Computed values

According to r2SCAN+rVV10, PuPbNa$_{2}$Cl$_{8}$ in P2/m, monoclinic has a N$_{V}$ (300 K) of 1.6e+20 per cm³, an energy separation to the next valence band of the same spin of 0.63 eV and a magnitude of the VBM offset between spin channels of 0.01 eV.
At the r2SCAN+rVV10 level, NpPb$_{2}$NaBr$_{8}$ in P2/m, monoclinic shows a N$_{V}$ (300 K) of 4.1e+20 per cm³, an energy separation to the next valence band of the same spin of 0.06 eV and a magnitude of the VBM offset between spin channels of 1.31 eV.
According to r2SCAN+U, BaFeAs$_{2}$O$_{8}$ in C2, monoclinic has a N$_{V}$ (300 K) of 2.5e+20 per cm³, an energy separation to the next valence band of the same spin of 0.15 eV and a magnitude of the VBM offset between spin channels of 0.03 eV.
At the r2SCAN+U level, K17Fe5O16 in Cm shows a N$_{V}$ (300 K) of 8.3e+20 per cm³, an energy separation to the next valence band of the same spin of 0.00 eV and a magnitude of the VBM offset between spin channels of 0.36 eV.
At the DFT (r2SCAN) level, CoCeLi$_{2}$H$_{8}$ in P$\bar{3}$m1, trigonal shows a N$_{V}$ (300 K) of 2.6e+21 per cm³, an energy separation to the next valence band of the same spin of 1.56 eV and a magnitude of the VBM offset between spin channels of 1.47 eV.
At the r2SCAN+U level, WO$_{5}$P in P2$_{1}$2$_{1}$2$_{1}$, orthorhombic shows a N$_{V}$ (300 K) of 2.4e+20 per cm³, an energy separation to the next valence band of the same spin of 0.00 eV and a magnitude of the VBM offset between spin channels of 2.04 eV.
According to r2SCAN+rVV10, CeAgTeS in R-3m has a N$_{V}$ (300 K) of 1.3e+20 per cm³, an energy separation to the next valence band of the same spin of 0.24 eV and a magnitude of the VBM offset between spin channels of 0.93 eV.
At the DFT (r2SCAN) level, Np$_{2}$CdTl$_{3}$O$_{9}$ in P$\bar{3}$m1, trigonal shows a N$_{V}$ (300 K) of 1.2e+20 per cm³, an energy separation to the next valence band of the same spin of 0.03 eV and a magnitude of the VBM offset between spin channels of 0.01 eV.
At the r2SCAN+rVV10 level, PuO$_{8}$I$_{2}$ in P2$_{1}$/c, monoclinic shows a N$_{V}$ (300 K) of 3.3e+20 per cm³, an energy separation to the next valence band of the same spin of 0.00 eV and a magnitude of the VBM offset between spin channels of 0.24 eV.
At the DFT (r2SCAN) level, GaCuTlF$_{6}$ in C2, monoclinic shows a N$_{V}$ (300 K) of 1.6e+21 per cm³, an energy separation to the next valence band of the same spin of 0.77 eV and a magnitude of the VBM offset between spin channels of 0.59 eV.
According to r2SCAN+U, K2CoCl2F2 in C2/m has a N$_{V}$ (300 K) of 9.1e+20 per cm³, an energy separation to the next valence band of the same spin of 0.35 eV and a magnitude of the VBM offset between spin channels of 0.34 eV.
At the DFT (r2SCAN) level, Cr$_{5}$LiSe$_{8}$ in Cm, monoclinic shows a N$_{V}$ (300 K) of 2.3e+20 per cm³, an energy separation to the next valence band of the same spin of 0.00 eV and a magnitude of the VBM offset between spin channels of 0.17 eV.
At the DFT (r2SCAN) level, Pb4Gd3BiO14 in R-3m shows a N$_{V}$ (300 K) of 7.5e+19 per cm³, an energy separation to the next valence band of the same spin of 0.00 eV and a magnitude of the VBM offset between spin channels of 0.06 eV.
At the r2SCAN+rVV10 level, Cm2Se2S in Cmcm shows a N$_{V}$ (300 K) of 5.1e+18 per cm³, an energy separation to the next valence band of the same spin of 0.39 eV and a magnitude of the VBM offset between spin channels of 0.43 eV.
According to r2SCAN+U, UCrO$_{4}$ in Pbcn, orthorhombic has a N$_{V}$ (300 K) of 9.7e+20 per cm³, an energy separation to the next valence band of the same spin of 0.00 eV and a magnitude of the VBM offset between spin channels of 1.03 eV.
According to r2SCAN+rVV10, C$_{8}$H$_{12}$N$_{2}$NiO$_{4}$S in Pmc2$_{1}$, orthorhombic has a N$_{V}$ (300 K) of 4.2e+20 per cm³, an energy separation to the next valence band of the same spin of 0.00 eV and a magnitude of the VBM offset between spin channels of 0.16 eV.
According to r2SCAN+U, CrScAsO$_{6}$ in P4$_{2}$nm, tetragonal has a N$_{V}$ (300 K) of 6.5e+19 per cm³, an energy separation to the next valence band of the same spin of 0.00 eV and a magnitude of the VBM offset between spin channels of 0.12 eV.
According to r2SCAN+U, CrYO$_{4}$ in P2$_{1}$/c, monoclinic has a N$_{V}$ (300 K) of 3.3e+20 per cm³, an energy separation to the next valence band of the same spin of 0.00 eV and a magnitude of the VBM offset between spin channels of 1.88 eV.
According to r2SCAN+U, alluaudite-like AgNi$_{3}$H$_{2}$P$_{3}$O$_{12}$ has a N$_{V}$ (300 K) of 5.9e+20 per cm³, an energy separation to the next valence band of the same spin of 0.00 eV and a magnitude of the VBM offset between spin channels of 0.02 eV.
According to r2SCAN+U, V$_{3}$Rb$_{2}$F$_{8}$ in C2/m, monoclinic has a N$_{V}$ (300 K) of 2e+21 per cm³, an energy separation to the next valence band of the same spin of 0.00 eV and a magnitude of the VBM offset between spin channels of 0.08 eV.
According to r2SCAN+rVV10, Na3Ce2TiSe6 in C2/m has a N$_{V}$ (300 K) of 1.4e+21 per cm³, an energy separation to the next valence band of the same spin of 0.00 eV and a magnitude of the VBM offset between spin channels of 1.48 eV.
At the DFT (r2SCAN) level, NpPb$_{2}$Tl$_{2}$O$_{6}$ in C2/m, monoclinic shows a N$_{V}$ (300 K) of 1.3e+21 per cm³, an energy separation to the next valence band of the same spin of 0.22 eV and a magnitude of the VBM offset between spin channels of 0.30 eV.
According to DFT (r2SCAN), KLiPa2S5 in I4/mcm has a N$_{V}$ (300 K) of 1.1e+20 per cm³, an energy separation to the next valence band of the same spin of 0.12 eV and a magnitude of the VBM offset between spin channels of 1.60 eV.